Calculations on LaRuIrB2 (I-4m2) with r²SCAN+SOC yield a volume of the conventional unit cell of 158.0 Å³, a number of formula units Z of 2 and a volume per atom of 15.80 Å³. Calculations on MgB2C2 (P-3m1) with r2SCAN meta-GGA yield a unit cell volume of 36.80 Å³, a number of atoms in the cell of 5 and a volume per atom of 7.359 Å³. With r²SCAN+SOC, we obtain for WScF6 (Fm-3m, no. 225) a cell volume V (Z = 4) of 532.6 Å³ and a volume per atom of 16.64 Å³. Calculations on HgAg2Br2I2 (P1, no. 1) with DFT (PBEsol) yield a unit cell volume of 233.2 Å³, a number of atoms in the cell of 7 and a volume per atom of 33.31 Å³. With r²SCAN+SOC, we obtain for V4Pt (R-3m) a unit cell volume (hexagonal axes, 15 atoms) of 201.8 Å³. Calculations on Co5Pt6 (Immm) with r2SCAN meta-GGA yield a unit cell volume (22 atoms) of 309.4 Å³ and a volume per atom of 14.07 Å³. With MACE-MPA-0+D3(BJ) (machine-learned potential), we obtain for AlGa2N3 (P3m1, no. 156) a cell volume V (6 atoms) of 66.44 Å³ and a volume per atom of 11.07 Å³. Calculations on Cr5Ge (Cmmm, no. 65) with DFT (PBEsol) yield a cell volume V of 138.4 Å³, a number of formula units Z of 2 and a volume per atom of 11.54 Å³.